{"formula": "magnesium telluride (MgTe)", "sg": "F-43m", "xc": "HSE06+D3", "heat of formation [eV atom⁻¹]": -0.97, "expt.": "MgTe (phase not stated): formation enthalpy -50 kcal/mol (298 K)"}
{"formula": "Tl2U3SbO12", "sg": "C2/m", "xc": "r2SCAN+U", "crystal density [g/cm³]": 7.07}
{"formula": "Ca2Al2Sn2O9", "sg": "Pbcn", "case": "samarium dopant on a calcium site (SmCa), growth conditions giving the lowest defect formation energy", "xc": "r2SCAN with HSE06 band edges", "remark": "further charges may be stable", "formation energy with the Fermi level at midgap [eV]": -0.74}
{"formula": "Hf6PtC4", "sg": "Cmcm", "xc": "r2SCAN+rVV10", "net spin moment [μB per atom]": 0.00}
{"formula": "ZnAlAsTe", "sg": "R3m", "xc": "PET-OMat-S (machine-learned potential)", "Hill shear modulus [GPa]": 29.42, "VRH Young's modulus [GPa]": 74.54, "elastic stiffness c11 [GPa]": 98.39, "elastic stiffness c12 [GPa]": 31.94, "elastic stiffness c13 [GPa]": 27.96, "elastic stiffness c33 [GPa]": 107.1}
{"formula": "NaSbPo2", "sg": "C2/c", "xc": "r2SCAN+rVV10", "heat of formation [eV atom⁻¹]": -0.37}
{"formula": "Li3CeU2S6", "sg": "C2/m", "xc": "DFT-r2SCAN", "average volume of lithium atoms by Bader partitioning [Å3]": 4.0, "average volume of cerium atoms by Bader partitioning [Å3]": 20.1, "average volume of uranium atoms by Bader partitioning [Å3]": 20.8, "average volume of sulfur atoms by Bader partitioning [Å3]": 31.3}
{"formula": "Sc3MgIr4", "sg": "R-3m", "xc": "DFT-r2SCAN", "imaginary part of the interband dielectric function at 3 eV": 7.6, "imaginary part of the interband dielectric function at 5 eV": 17}
{"formula": "Cr3Si(100) [Pm-3n]/BaNb7O9(001) [P4/mmm] interface", "xc": "r2SCAN+rVV10", "work of separation [J/m^2]": 2.02, "shortest distance across the interface [Å]": 1.88, "Φ(Cr3Si) − Φ(BaNb7O9) [eV]": 1.15}
{"formula": "UFe2P2", "sg": "P4/nmm", "case": "(001) biaxial strain, ε = +0.5%", "xc": "DFT-PBEsol", "atomic volume [A^3/atom]": 13.2}
{"formula": "amorphous ZrO2", "case": "interstitial Co, mean over sites", "xc": "DFT-HSE06", "remark": "this method missed its lab check; a learned potential made the glass; often inside a band", "ε_vert(+2→+3) − E_VBM [eV]": 0.16, "EC − Et, vertical transition +2 → +3 [eV]": 5.05}
{"formula": "AgSn2TeSe2", "sg": "Cmc2_1", "xc": "r2SCAN+rVV10", "average volume of silver atoms by Bader partitioning [Å3]": 23.6, "average volume of tin atoms by Bader partitioning [Å3]": 25.3, "average volume of tellurium atoms by Bader partitioning [Å3]": 34.8, "average volume of selenium atoms by Bader partitioning [Å3]": 30.3}
{"formula": "pyrite-type manganese disulfide", "xc": "r2SCAN and PBEsol+U", "band center of the strongest IR absorption [cm-1]": 184, "IIR of the strongest band [km/mol]": 368, "IR intensity summed over all modes [km/mol]": 676, "wavenumber of the highest-lying longitudinal polar phonon [cm-1]": 263}
{"formula": "cubic perovskite strontium hafnate", "case": "electron transport", "xc": "HSE06 + SOC", "peak thermoelectric power factor per relaxation time at 300 K for a thermopower magnitude of 100 μV/K or more [×10¹⁰ W/(m K² s)]": 7.0, "peak thermoelectric power factor per relaxation time at 600 K for a thermopower magnitude of 100 μV/K or more [×10¹⁰ W/(m K² s)]": 26}
{"formula": "orthorhombic yttrium molybdate", "sg": "Pbcn", "xc": "r2SCAN shifted to the HSE06 gap", "absorption threshold for vertical transitions at α = 1 μm⁻¹ [eV]": 5.57, "computed optical absorption onset relative to Eg [eV]": 0.10, "absorption threshold for vertical transitions at α = 10 μm⁻¹ [eV]": 5.75, "589 nm absorption coefficient due to k-conserving transitions [per μm]": 0.00, "theoretical maximum power conversion efficiency of a 0.5 μm thick solar cell from direct absorption [%]": 0.0}
{"formula": "P63/mmc Zr(10-11) on I4/mmm Ba2PbO4(001)", "xc": "r2SCAN+rVV10", "remark": "this method failed a lab check: work of separation", "work of separation [J/m^2]": 5.02}